- La4GeN2 (No. 63): r²SCAN mean Bader charge (La) 1.38 e, mean Bader charge (Ge) -1.91 e, mean Bader charge (N) -1.81 e
- SrPd2Zn4 (No. 136): r²SCAN mean Bader charge (Sr) 1.38 e, mean Bader charge (Pd) -0.92 e, mean Bader charge (Zn) 0.11 e
- NbTeI3 (No. 13): r²SCAN+rVV10 mean Bader charge (Nb) 1.42 e, mean Bader charge (Te) -0.12 e, mean Bader charge (I) -0.43 e
- K3NaMg2Pb2 (No. 6): r²SCAN mean Bader charge (K) 0.72 e, mean Bader charge (Na) 0.77 e, mean Bader charge (Mg) 0.99 e, mean Bader charge (Pb) -2.46 e
- Ac5U2S12 (No. 12): r²SCAN+rVV10 mean Bader charge (Ac) 2.12 e, mean Bader charge (U) 2.15 e, mean Bader charge (S) -1.24 e
- Sc3Zn2Al (Cmmm): r²SCAN mean Bader charge (Sc) 1.39 e, mean Bader charge (Zn) -1.41 e, mean Bader charge (Al) -1.36 e
- SrSn(PO4)2 (P-3): r²SCAN mean Bader charge (Sr) 1.73 e, mean Bader charge (Sn) 2.74 e, mean Bader charge (P) 3.88 e, mean Bader charge (O) -1.53 e
- CaCu2Al3 (No. 63): r²SCAN mean Bader charge (Ca) 1.35 e, mean Bader charge (Cu) -1.60 e, mean Bader charge (Al) 0.62 e
- AlSb2Te2BrCl4 (No. 15): r²SCAN+rVV10 mean Bader charge (Al) 2.46 e, mean Bader charge (Sb) 0.84 e, mean Bader charge (Te) -0.16 e, mean Bader charge (Br) -0.58 e, mean Bader charge (Cl) -0.81 e
- manganese carbonate (No. 62): r²SCAN+U mean Bader charge (Mn) 1.62 e, mean Bader charge (C) 2.37 e, mean Bader charge (O) -1.33 e
- Ag7In2Sn2 (No. 12): r²SCAN mean Bader charge (Ag) -0.15 e, mean Bader charge (In) 0.37 e, mean Bader charge (Sn) 0.17 e
- YCu2Zn2 (No. 129): r²SCAN mean Bader charge (Y) 1.73 e, mean Bader charge (Cu) -0.59 e, mean Bader charge (Zn) -0.28 e
- C20H32CoN6O12 (No. 2): r²SCAN+rVV10 mean Bader charge (N) -0.58 e, mean Bader charge (H) 0.22 e, mean Bader charge (Co) 1.42 e, mean Bader charge (C) 0.30 e, mean Bader charge (O) -0.91 e
- Al2TeO6 (P321): r²SCAN mean Bader charge (Al) 2.60 e, mean Bader charge (Te) 3.50 e, mean Bader charge (O) -1.45 e
- LiBH4·H2O (No. 14): r²SCAN+rVV10 mean Bader charge (Li) 0.90 e, mean Bader charge (H) -0.23 e, mean Bader charge (B) 1.75 e, mean Bader charge (O) -1.29 e
- Ag4AuIn (No. 65): r²SCAN mean Bader charge (Ag) -0.01 e, mean Bader charge (Au) -0.61 e, mean Bader charge (In) 0.64 e